DFT-r2SCAN gives hexagonal RbAlPH in P6<sub>3</sub>mc, hexagonal a cell volume V of 173.8 Å³, a number of atoms in the cell of 8 and a volume per atom of 21.72 Å³.
DFT-r2SCAN gives tetragonal Li<sub>8</sub>CaCd<sub>4</sub> in I4/mmm, tetragonal a cell volume (Z = 2) of 546.3 Å³ and a volume per atom of 21.01 Å³.
DFT (LDA) gives rhombohedral ordered Sr<sub>0.5</sub>Ca<sub>0.5</sub>O in R-3m, rhombohedral a conventional cell volume (hexagonal axes, 12 atoms) of 176.6 Å³ and a volume per atom of 14.72 Å³.
DFT-r2SCAN predicts that KNpO2(CO3) in P63/mmc has a cell volume V of 226.9 Å³ and a number of atoms in the cell of 16.
r2SCAN0 predicts that orthorhombic Na<sub>4</sub>Hf<sub>3</sub>O<sub>7</sub>(O<sub>2</sub>) in P2<sub>1</sub>2<sub>1</sub>2<sub>1</sub>, orthorhombic has a volume of the unit cell of 805.1 Å³, a number of formula units Z of 4 and a volume per atom of 12.58 Å³.
DFT-r2SCAN gives orthorhombic Mo<sub>2</sub>BC (molybdenum boron carbide) in Cmcm, orthorhombic a unit cell volume (Z = 4) of 165.3 Å³.
DFT-r2SCAN predicts that hexagonal LiBa<sub>3</sub>N in P6<sub>3</sub>/mmc, hexagonal has a cell volume (Z = 2) of 407.3 Å³ and a volume per atom of 40.73 Å³.
DFT-r2SCAN predicts that AlB2-type TaB2 in P6/mmm has a volume of the unit cell (Z = 1) of 27.42 Å³.
DFT-r2SCAN gives rhombohedral Fe<sub>2</sub>Cr<sub>4</sub>TeS<sub>7</sub> in R3m, rhombohedral a volume of the conventional unit cell (hexagonal axes) of 774.5 Å³, a number of atoms in the cell of 42 and a volume per atom of 18.44 Å³.
rVV10 predicts that monoclinic SnSbTe<sub>3</sub> in P2<sub>1</sub>/m, monoclinic has a cell volume of 340.4 Å³ and a number of formula units Z of 2.
revPBE gives BaSnF6 in R-3, #148 (remark: doubtful: it relaxed to a cell whose proportions differ from the given one's by over 8%) a unit-cell volume (hexagonal axes) of 479.9 Å³ and a number of formula units Z of 3.
DFT-HSE06 gives tetragonal ordered PbS<sub>0.25</sub>Te<sub>0.75</sub> in P4/mmm, tetragonal a unit-cell volume (8 atoms) of 261.7 Å³.
DFT-r2SCAN predicts that InTa3N6 in C2/m has a unit cell volume of 1084 Å³ and a number of atoms in the cell of 80.
TM predicts that cubic TiRu<sub>2</sub>In in Fm-3m, cubic has a cell volume V of 245.7 Å³ and a number of formula units Z of 4.
r2SCAN+D3(BJ)-ATM gives monoclinic C<sub>5</sub>H<sub>4</sub>N<sub>2</sub>O<sub>2</sub> in P2<sub>1</sub>/m, monoclinic a cell volume (26 atoms) of 250.0 Å³ and a volume per atom of 9.614 Å³.
DFT-PBE predicts that rhombohedral InGaAsSb in R3m, rhombohedral has a cell volume V (hexagonal axes, 12 atoms) of 358.0 Å³ and a volume per atom of 29.83 Å³.